{"compound": "trigonal NiGeTeO6", "space_group": "P312", "system": "temperature: 300", "method": "r2SCAN+U", "share of the heat-carrying phonons' scattering that is by four-phonon collisions at 300 K by the Boltzmann equation in r2SCAN+U [%]": 4.4, "free path beyond which half of the heat is carried at 300 K by the Boltzmann equation in r2SCAN+U [nm]": 58.9}